Simulation summary

MgCd<sub>2</sub>ZnSe<sub>4</sub> (No. 82), lithium at the zinc position (Li<sub>Zn</sub>), at the allowed chemical potentials that minimize its formation energy
functional: r2SCAN+rVV10 with HSE06 band edges
remark: further charges may be stable
E<sub>form</sub> at the VBM (q = +1): 1.12 eV
E<sub>form</sub> at the VBM (q = -1): 1.44 eV